Y$_2$TaNbO$_8$ (P2) by GGA-PBEsol -> shear modulus (Hill average) 72.54 GPa, Young's modulus (Hill average) 189.0 GPa, Poisson's ratio (Hill average) 0.303
WNb$_2$CN$_2$ (P$\bar{6}$m2) by SevenNet-l3i5 (machine-learned potential) -> shear modulus (Hill average) 71.71 GPa, Young's modulus (Hill average) 196.8 GPa, elastic constant C11 428.4 GPa, elastic constant C12 228.4 GPa, elastic constant C13 163.8 GPa, elastic constant C33 360.4 GPa
TaNbB$_2$ (P$\bar{6}$m2) by PET-MAD-S 1.6 (machine-learned potential) -> shear modulus (Hill average) 96.66 GPa, Young's modulus (Hill average) 244.7 GPa, elastic constant C11 259.7 GPa, elastic constant C12 155.4 GPa, elastic constant C13 58.50 GPa, elastic constant C33 526.1 GPa
layered LiRhO$_2$ (R$\bar{3}$m) by PET-OMAD-S (machine-learned potential) -> shear modulus (Hill average) 48.28 GPa, Young's modulus (Hill average) 127.8 GPa, highest zone-centre vibration of the computed cell 528.3 cm⁻¹, Poisson's ratio (Hill average) 0.324, longitudinal speed of sound in a polycrystal 5.413 km/s, transverse speed of sound in a polycrystal 2.763 km/s
La$_4$Ag$_8$MgIn$_3$ (Pm$\bar{3}$m) by PET-MAD-S 1.6 (machine-learned potential) -> shear modulus (Hill average) 7.85 GPa, Young's modulus (Hill average) 22.60 GPa, highest zone-centre vibration of the computed cell 168.2 cm⁻¹, Poisson's ratio (Hill average) 0.440, longitudinal speed of sound in a polycrystal 3.043 km/s, transverse speed of sound in a polycrystal 0.995 km/s
rock salt zirconium(IV) carbide, at 1.5 GPa by PET-OMAD-S (machine-learned potential) -> shear modulus (Hill average) 141.5 GPa, Young's modulus (Hill average) 352.1 GPa, elastic constant C11 499.7 GPa, elastic constant C12 93.99 GPa, elastic constant C44 110.8 GPa, Poisson's ratio (Hill average) 0.244; vs experiment: ZrC (Fm-3m) at ambient pressure: shear modulus 172 GPa (single crystal, 298 K), Young's modulus 400 GPa (ceramic, typical value), Poisson's ratio 0.19 (298 K); ZrC (rock salt, Fm-3m) at ambient pressure: C11 472 GPa (single crystal), C12 98.7 GPa (single crystal), C44 159.3 GPa (single crystal)
In$_2$BPSb$_2$ (I$\bar{4}$m2) by PET-OMAD-S (machine-learned potential) -> shear modulus (Hill average) 26.94 GPa, Young's modulus (Hill average) 70.63 GPa, elastic constant C11 95.00 GPa, elastic constant C12 36.98 GPa, elastic constant C13 49.87 GPa, elastic constant C33 98.98 GPa
Cu$_3$ScGa$_2$O$_6$ (C2/m) by GGA-PBEsol -> shear modulus (Hill average) 53.02 GPa, Young's modulus (Hill average) 143.1 GPa, highest zone-centre vibration of the computed cell 697.3 cm⁻¹, energy of mixing from CuGaO2 and CuScO2 in the R-3m structure 27.50 meV/atom, Poisson's ratio (Hill average) 0.349, longitudinal speed of sound in a polycrystal 6.351 km/s